Computed values

[r²SCAN+U] F6NaPuTl in P-31c: field gradient Vzz (Na) = 0.34 ×10²¹ V/m², field gradient's asymmetry (Na) = 0.75, quadrupole coupling size (Na) = 0.853 MHz, highest NQR line (Na) = 0.465 MHz, field gradient Vzz (Tl) = 1.43 ×10²¹ V/m², field gradient's asymmetry (Tl) = 0.62
[r²SCAN+rVV10] Fr2SeO3 in P-3m1: energy above hull = 0.0 meV/atom, density = 6.17 g/cm³, formation energy with spin-orbit coupling = -1.581 eV/atom